Simulation summary

Calculations on ordered Mg$_{0.25}$Zn$_{0.75}$S (space group No. 215) with AMSET without the carriers' screening of phonons (r²SCAN's bands fitted to HSE06's, with spin-orbit coupling) yield a Fröhlich scattering fraction for electrons in the impurity-free crystal at 900 K of 95 %, a thermoelectric power factor (PF) anisotropy ratio, best/worst axis, with electron doping optimised for the best axis (AMSET, T = 900 K) of 1.0, a (S²σ)_max along the best-performing axis (n-type, T = 900 K, AMSET) of 4.1 μW/(cm K²), an electrical conductivity at an electron concentration of 10¹⁹ cm⁻³ and 900 K (AMSET) of 52 S/cm and an electron drift mobility μ computed using AMSET at a carrier density of 10¹⁹ cm⁻³ and 900 K of 33 cm²/Vs.
With AMSET without the carriers' screening of phonons (r²SCAN's bands fitted to HSE06's, with spin-orbit coupling), we obtain for rock-salt ScN (space group Fm-3m) a Fröhlich scattering fraction for electrons in the impurity-free crystal at 900 K of 98 %, a thermoelectric power factor (PF) anisotropy ratio, best/worst axis, with electron doping optimised for the best axis (AMSET, T = 900 K) of 1.0, a (S²σ)_max along the best-performing axis (n-type, T = 900 K, AMSET) of 24.7 μW/(cm K²), an electrical conductivity at an electron concentration of 10¹⁹ cm⁻³ and 900 K (AMSET) of 72 S/cm and an electron drift mobility μ computed using AMSET at a carrier density of 10¹⁹ cm⁻³ and 900 K of 45 cm²/Vs.